DFT results

When Mg3Cr4(PO4)6 (space group P-1, no. 2) is calculated with r²SCAN+U, the stiffness coefficient c44 is 90.4 GPa, the stiffness coefficient c55 is 65.1 GPa, the stiffness coefficient c66 is 64.2 GPa, the stiffness coefficient c14 is -12.7 GPa, the stiffness coefficient c15 is -14.3 GPa and the stiffness coefficient c16 is 1.8 GPa. We ran r²SCAN+U on PbNi3(P2O7)2 (space group P21/c, no. 14) and found that its stiffness coefficient c46 is -3.2 GPa.